First-principles data

crystal	space group	method	result	experimental value
Ra6Ca7H26	C2/m	the RPA on formation and cohesion (on r2SCAN's orbitals)	RPA cohesive energy 2.56 eV/atom; ΔEf^RPA -0.52 eV/atom	-
anatase (TiO2)	-	the RPA on formation and cohesion (on r2SCAN's orbitals)	RPA cohesive energy 6.35 eV/atom	cohesive energy = 6.5625 eV per atom (anatase, 0 K)
Hf5TiC5	C2/m	the RPA on formation and cohesion (on r2SCAN's orbitals)	RPA cohesive energy 7.43 eV/atom	-
Ba(PF6)2	P-4m2	the RPA on formation and cohesion (on r2SCAN's orbitals)	RPA cohesive energy 4.14 eV/atom; ΔEf^RPA -2.99 eV/atom	-
Ni4GeAs	Pnma	the RPA on formation and cohesion (on r2SCAN's orbitals)	RPA cohesive energy 4.17 eV/atom	-
stannite Cu2BeSnS4	-	the RPA on formation and cohesion (on r2SCAN's orbitals)	RPA cohesive energy 3.65 eV/atom	-